Simulation summary

* trinickel tetrasulfide (Fd-3m): r2SCAN+D3 (remark: D3 may have made this false) unit cell volume (56 atoms) 822.6 Å³
* PbRb3O (R-3m): r2SCAN+rVV10 unit cell volume (hexagonal axes) 947.1 Å³, number of formula units Z 6